Simulation summary

MgN₄NiTh₂ [Pmm2] / r2SCAN+SOC / volume of the conventional unit cell (8 atoms): 120.1 Å³ / volume per atom: 15.01 Å³
BaBeHP [P3m1] / r2SCAN / volume of the conventional unit cell: 69.64 Å³ / number of formula units Z: 1
N₂TiZr [R3̄m] / PBE / volume of the conventional unit cell (hexagonal axes, 12 atoms): 130.4 Å³
Ga2O [P4/nmm] / r2SCAN / volume of the conventional unit cell (6 atoms): 99.24 Å³ / volume per atom: 16.54 Å³